Calculated properties

Pm3̄m K₃OI(100) covered by Cmcm Ta₃N₅(110) by r²SCAN+rVV10 with HSE06 band edges -> valence band offset of the film with respect to the substrate 1.09 eV, conduction band offset of the film with respect to the substrate 0.969 eV
Fm-3m SrTe(100) on Pnma GeS(001) by r²SCAN+rVV10 with HSE06 band edges -> valence band offset of the film with respect to the substrate 0.103 eV, conduction band offset of the film with respect to the substrate 0.613 eV